First-principles data

MoAs23Te12Se24 (P1) by r²SCAN+rVV10 -> volume of the unit cell (60 atoms) 1559 Å³
ScTiP₂ (P4/mmm) by HSE06 -> cell volume (Z = 1) 66.86 Å³
Pt2Al3 (P-3m1) by PBEsol -> volume of the unit cell (Z = 1) 79.35 Å³, volume per atom 15.87 Å³
Ba₈La₄Cu₁₂O₂₇ (C2/m) by r²SCAN -> unit cell volume 1447 Å³, number of atoms in the cell 102, volume per atom 14.19 Å³
Mo2Al (Fm-3m) by SevenNet-l3i5 (machine-learned potential) -> conventional cell volume (12 atoms) 221.3 Å³, volume per atom 18.44 Å³
C₂H₆O₂S (Cmcm) by r²SCAN+rVV10 -> unit cell volume (44 atoms) 392.5 Å³, volume per atom 8.920 Å³
WGe2 (P6222) by HISS -> unit-cell volume (Z = 3) 132.3 Å³, volume per atom 14.70 Å³
bcc potassium by r²SCAN+D3(BJ)+SOC -> cell volume 148.1 Å³, number of atoms in the cell 2, volume per atom 74.03 Å³
Ga4TeSe2S (P3m1) by PET-OMat-S+D3(BJ) (machine-learned potential) -> unit cell volume 200.9 Å³, number of formula units Z 1
AgTi6V3NS17 (Cm) by r²SCAN -> unit-cell volume 1133 Å³, number of atoms in the cell 56
ErFe₂B₂ (I4/mmm) by r²SCAN -> volume of the unit cell 113.4 Å³, number of atoms in the cell 10, volume per atom 11.34 Å³
Hf3TiAl2C2 (P-6m2) by PBEsol -> unit cell volume (16 atoms) 250.2 Å³, volume per atom 15.64 Å³
PtSiS (Pca2₁) by PBEsol -> volume of the conventional unit cell 191.9 Å³, number of formula units Z 4, volume per atom 15.99 Å³
Hf₂S₃Se (Cm) by MACE-MPA-0+D3(BJ) (machine-learned potential) -> unit cell volume 265.8 Å³, number of formula units Z 2
Hf2MoO7 (P21/m) by r²SCAN+rVV10 -> unit cell volume (Z = 2) 307.0 Å³, volume per atom 15.35 Å³
Pt₂Au₃Ag₂ (C2/m) by r²SCAN -> cell volume V 234.2 Å³, number of atoms in the cell 14